First-principles data

| Crystal | Space group | System | Method | Result | lab value |
|---|---|---|---|---|---|
| WMoS4 | Cm | sheet, 2 layers | PBE+D3(BJ) | cleaving energy 0.6 J/m2 | - |
| trigonal hafnium molybdate | P-3m1 | - | HSE06 hybrid DFT | calculated E_gap 4.9 eV | - |
| MgZr2CF4 | P-3m1 | wavelength: 1550, thickness: 10 | PBEsol, for the best-conducting or the mean polarisation | lowest plasmon energy for the most conductive or the average polarisation 2.49 eV | - |
| Ta2O5 (tantalum pentoxide) | Cmmm | uniaxially strained by +2% along [010], zero transverse strain | PET-OMAD-S (machine-learned potential) | strain energy per atom 6.203 meV/atom; uniaxial normal stress (compression negative) 7.067 GPa | - |
| rock-salt lanthanum monoselenide | - | biaxial ε∥ = +1%, (001) plane | r2SCAN meta-GGA | density of electronic states g(E) within roughly 0.2 eV on either side of the Fermi level 0.579 states/eV per atom; avg. Fermi velocity vF 7.099 10⁵ m/s; polarization-averaged intraband plasma energy 5.585 eV; free-carrier plasma energy in the ab plane 5.532 eV; Drude plasma energy ħω_p along the c axis 5.689 eV; orientationally averaged ρλ figure of merit 11.99 10⁻¹⁶ Ω m² | - |
| NbSCl2 | C2 | - | r²SCAN+rVV10 | ΔHf -1.3 eV atom⁻¹ | - |
| RbTl3Br4 | Pm-3m | - | r²SCAN+rVV10 | ΔHf -1.2 eV atom⁻¹ | - |
| KAlH4 (potassium alanate) | P3 | - | r2SCAN meta-GGA | ΔHf -0.2 eV atom⁻¹ | KAlH4 (Pnma): formation enthalpy = -183.7 kJ/mol (single crystal, 298 K) |